Computed values

Crystal & Space group & Method & Remark & Total spin moment per formula unit [μB] \\
\hline
Ba₂MgH₆ & P-3m1 & DFT (r2SCAN) & - & 0.00 \\
Mg₅Se₃S₂ & P6₃/mmc & r²SCAN+rVV10 & - & 0.00 \\
Ac₃Si₆N₁₁ & Pmmn & DFT (r2SCAN) & - & 0.00 \\
AgScTe2 & R3m & hybrid DFT (HSE06) & - & 0.00 \\
PbSc3N2 & P63/mmc & r²SCAN+rVV10 & - & 0.00 \\
MnAl₂O₄ spinel & Fd-3m & B3LYP & in its own antiferromagnetic order & 0.00 \\
Heusler Ni₂VGa & - & rVV10 & - & 0.00 \\
NaMgCuF₆ & P312 & mBEEF & other calculations of this phase find no net moment & 2.00 \\